Simulation summary

* MgZnSSe (R3m), (11-20) surface, 10.0 Å film: r2SCAN meta-GGA valence band maximum below the vacuum level 6.2 eV
* In2GaAlP4 (Cm), (010) surface, 6.0 Å film: HSE06@PBE valence band maximum below the vacuum level 6.0 eV
* zirconia, (001) film, approximately 8 Å thick: DFT (PBE) valence band maximum below the vacuum level 5.2 eV